Simulation summary

| formula | symmetry | theory | remark | result |
|---|---|---|---|---|
| Fm-3m VN(100) on Fm-3m GeTe(100) | - | r2SCAN+rVV10 with HSE06 band edges | this method failed a lab check: a barrier's change between two metals on one substrate | n-type Schottky barrier height 0.02 eV; p-type Schottky barrier height 0.26 eV |
| La2AgF8 | C2/m | r2SCAN | - | stiffness coefficient c46 1.9 GPa |
| Mg2PoSe | I-42d | r2SCAN+rVV10 | - | ΔE_hull 30 meV per atom; cohesion energy 3.27 eV atom⁻¹; density ρ 4.54 g/cm3; formation enthalpy with spin-orbit coupling -1.016 eV atom⁻¹ |
| Ru3Co2Rh3 | Pmm2 | r2SCAN | - | density of states within about 0.2 eV of the Fermi energy 1.062 states/eV per atom; DOS spin polarization near EF 2.87 %; largest on-site spin moment 1.940 μ_B |